Within r2SCAN+rVV10, Rb3La2AcSe6 in C2/m, monoclinic is found to have a m*h,b of 0.96 m_0, an a-axis hole effective mass of 0.97 m_0 and a mh* (⊥ ab plane) of 3.5 m_0. Y3Mg3PtAl2 in P-62m was studied in r²SCAN, where its EFG Vzz (Y) equals -3.64 ×10²¹ V/m², its (Vxx − Vyy)/Vzz at the Y site equals 0.35, its EFG Vzz (Mg) equals 0.36 ×10²¹ V/m², its (Vxx − Vyy)/Vzz at the Mg site equals 0.24, its Mg NQCC (absolute value) equals 1.76 MHz and its highest nuclear quadrupole resonance frequency of magnesium equals 0.521 MHz. TlCaBiF6 in P-31c, trigonal was studied in r²SCAN, where its mean Bader effective charge QB of Tl equals 0.91 e, its mean Bader effective charge QB of Ca equals 1.68 e, its mean Bader effective charge QB of Bi equals 2.23 e and its mean Bader effective charge QB of F equals -0.80 e. TbNbRu2 in Fm-3m, cubic was studied in r²SCAN, where its volume equals 17.4 Å³/atom. Within LDA, a 2D sheet of CuBi in Pmma, orthorhombic (1 layer) is found to have a mean density of states in a window of roughly ±0.2 eV centred on EF of 0.286 states/eV per atom. Within r²SCAN, Ca2PtSn3 in Fmmm is found to have an unscreened free-electron (Drude) plasma energy of 3.09 eV, a minimum unscreened plasma energy over polarizations of 3.02 eV, a lowest plasmon energy of 12.80 eV, a solar absorptance at zero transmittance of 50 %, a daylight transmittance of a 10 nm film of 24 % and a width of the hyperbolic frequency range of 0.00 eV. A (1 0 0) slab of Na2Fe2OSe2 in I4/mmm, tetragonal (10.0 Å film) was studied in r²SCAN, where its vacuum work function equals 3.58 eV. ordered CdS0.5Te0.5 in P-4m2, tetragonal was studied in B3LYP, where its theoretical Eg (direct) equals 1.572 eV.